Formula, Space group, Case, Functional, Remark, Result
hexagonal As3Sc10Sn3, "P-62m, No. 189", -, r2SCAN, -, ωp 1.78 eV; square root of the mean-square Fermi velocity 2.03 ×10⁵ m/s; ρ0λ product 33.7 ×10⁻¹⁶ Ω m²; min. plasma freq. 1.76 eV; max. plasma freq. 1.83 eV; product of resistivity and electron mean free path along the most favourable axis 33.2 ×10⁻¹⁶ Ω m²
trigonal AuPd2Sn2, "P-3m1, No. 164", 119Sn Mössbauer resonance, r2SCAN, -, Sn isomer shift δ (vs. CaSnO3 or SnO2) 1.99 mm/s; electric quadrupole splitting at the tin nucleus 0.79 mm/s; zz component of the Sn electric-field-gradient tensor in its principal axis system -9.59 ×10²¹ V/m²; η of the EFG at Sn 0.00
hexagonal Li2Rh, "P6/mmm, No. 191", -, r2SCAN, -, R(450 nm) 68 %; R(550 nm) 68 %; R(633 nm) 68 %; R(650 nm) 67 %
1L-MoS2 supported on TiSe2, -, -, r²SCAN+rVV10, -, unrelaxed separation energy per unit area 0.280 J/m^2; interlayer distance 3.376 Å; contact work function 5.524 eV; shift of the vacuum level caused by the 2D overlayer -0.070 eV
monoclinic B2Ba2O6Sr, "C2/m, No. 12", "neutral Li interstitial defect (Li_i), 33-atom supercell, elemental reference states", HSE06, doubtful: it includes the strain energy of another functional's geometry, E_f 1.57 eV
tetragonal Ca2GeN4Si, "I-4, No. 82", "Ho at the Ca position (HoCa), Wyckoff position 2a at (0, 0, 0), chemical potentials set by the host's decomposition phases", r²SCAN with HSE06 band edges, further charges may be stable, formation energy with the Fermi level at midgap 1.07 eV
orthorhombic Al3Ga2Mg2, "Cmmm, No. 65", -, r2SCAN, -, ε2 at 3 eV excluding the intraband (Drude) term 9.3; ε2 at 5 eV excluding the intraband (Drude) term 2.0
Sc4Hf2TlIn, P4/mmm, 1 + 1 superlattice, HSE06, -, DOS within ~0.4 eV of EF 0.755 states/eV per atom
tetragonal Ge3SeTe2, "I4/mmm, No. 139", -, HSEsol, -, calculated minimum direct band gap 0.398 eV; median optical excitation energy 1.571 eV
1L-α-In2Se3 (tetrahedral In down) supported on ZrTe2, -, -, r²SCAN+rVV10, -, unrelaxed separation energy per unit area 0.274 J/m^2; interlayer distance 3.251 Å; contact work function 5.036 eV; shift of the vacuum level caused by the 2D overlayer 1.332 eV
hexagonal Ga3Ge2RuSc3, "P-62m, No. 189", -, r2SCAN, -, mean Bader atomic volume of scandium 11.5 Å³; mean Bader atomic volume of ruthenium 22.0 Å³; mean Bader atomic volume of gallium 16.5 Å³; mean Bader atomic volume of germanium 25.1 Å³
orthorhombic La2Mg4NiPd, "Amm2, No. 38", -, r2SCAN, -, shear modulus 21.9 GPa; elastic modulus 58.0 GPa; Poisson coefficient 0.32; mass density 4.86 g cm⁻³; inverse volume compressibility 54.8 GPa; AU 2.7
Tl2CdSnTe4, I-42m, -, r²SCAN+rVV10 and r²SCAN, -, "highest electromechanical coupling k² in the thickness-shear mode 0.9 %; maximum effective transverse piezoelectric coefficient e31,f 0.23 C/m²; max. energy harvesting FoM 0.18 GPa"
tetragonal H5K3Zn, "I4/mcm, No. 140", -, r2SCAN, -, average on-site force constant of K 30 N/m; average on-site force constant of Zn 173 N/m; average on-site force constant of H 52 N/m
Y3Co6Al2, Im-3m, -, r2SCAN, -, formation energy from the elements -0.25 eV per atom
rhombohedral Ba2LiPd, "R3m, No. 160", -, r²SCAN+rVV10, the magnetic order is undecided, magnetic moment 0.04 μ_B/atom
Al5P2As2Sb, I-4m2, -, r2SCAN, -, cell volume per atom 23.1 Å^3/atom
cubic IrScZnZr, "F-43m, No. 216", -, r2SCAN, -, nearest-neighbour Sc–Ir distance 2.85 Å; nearest-neighbour Sc–Zn distance 2.85 Å; nearest-neighbour Zr–Ir distance 2.85 Å
tetragonal AsMnPd4Pt, "P4/mmm, No. 123", -, r2SCAN, -, C11 235 GPa; C12 143 GPa; C13 132 GPa; C33 243 GPa; C44 73.1 GPa; C66 84.1 GPa
orthorhombic NaPdS3U, "Cmcm, No. 63", -, r2SCAN, -, absolute local spin moment on U including SOC 1.26 μ_B
1L-PtSe2 supported on Bi(01-12), -, -, r²SCAN+rVV10, -, unrelaxed separation energy per unit area 0.409 J/m^2; interlayer distance 3.29 Å; contact work function 4.16 eV; shift of the vacuum level caused by the 2D overlayer 0.575 eV
Hg0.4375Mg0.5625Se/AlAs0.25Sb0.75 grown on Hg0.4375Mg0.5625Se(110), -, -, HSE06 with spin–orbit coupling, this method failed a lab check: barrier for electrons, CBM of the second layer relative to the first layer 1.075 eV
hexagonal VSe2 (vanadium(IV) selenide), "P63/mmc, No. 194", -, r²SCAN+rVV10, -, density of electronic states at εF 0.22 per eV per atom
tetragonal BaSrZn2, "P4/mmm, No. 123", -, r2SCAN, -, nearest-neighbour Ba–Zn distance 3.45 Å; nearest-neighbour Sr–Zn distance 3.45 Å
rhombohedral VS2 (vanadium(IV) sulfide), "R-3m, No. 166", -, r²SCAN+rVV10, -, ε′(633 nm) 4.0; ε2 at 633 nm 17
V6Mn2Al, C2/m, -, r2SCAN, -, mean Bader atomic volume of vanadium 12.5 Å³; mean Bader atomic volume of manganese 15.6 Å³; mean Bader atomic volume of aluminum 13.1 Å³
monoclinic AsGe2Sc6Se3, "C2/m, No. 12", -, r2SCAN, -, bulk resistivity times mean free path along the axis where the product is largest 39.8 ×10⁻¹⁶ Ω m²
orthorhombic Hf5Ru6Ta, "Immm, No. 71", -, r2SCAN, -, ε′(633 nm) 9.6; ε2 at 633 nm 23
tetragonal MoRh5V4, "P4/mmm, No. 123", -, rSCAN, -, DOS within ~0.4 eV of EF 0.956 states/eV per atom
orthorhombic AcHSn, "Cmcm, No. 63", -, r2SCAN, -, unscreened free-electron (Drude) plasma energy 2.46 eV; lowest bare plasma energy over all polarisations 1.55 eV; energy of the lowest-lying plasmon 12.80 eV; αs (opaque sample) 55 %; T_vis of a 10 nm film 30 %; hyperbolic window width 0.00 eV
amorphous Si72Y28 oxynitride with 23% N, -, -, r²SCAN+rVV10, a learned potential made the glass, harmonic specific heat at 100 K 0.212 J g⁻¹ K⁻¹; harmonic specific heat at 150 K 0.335 J g⁻¹ K⁻¹; harmonic specific heat at 200 K 0.438 J g⁻¹ K⁻¹; harmonic specific heat at 250 K 0.522 J g⁻¹ K⁻¹; harmonic specific heat at 300 K 0.592 J g⁻¹ K⁻¹; harmonic specific heat at 400 K 0.694 J g⁻¹ K⁻¹
orthorhombic FePTa, "Pnma, No. 62", -, r2SCAN, -, Tc (μ* = 0.10) 0.00 K; Tc (μ* = 0.16) 0.00 K